Calculated properties

r2SCAN predicts that Bi2Ba4O [I4/mmm] has a unit cell volume (14 atoms) of 526.0 Å³.
SOGGA gives Cu3LiCl4 [I-42m] a unit cell volume (Z = 2) of 299.3 Å³ and a volume per atom of 18.70 Å³.
OFR2 predicts that CeTl2P2S7 [P21/c] has a unit cell volume (48 atoms) of 1224 Å³.
HSE06 predicts that 3R-GaCuO2 has a unit cell volume (hexagonal axes, Z = 3) of 131.8 Å³ and a volume per atom of 10.98 Å³.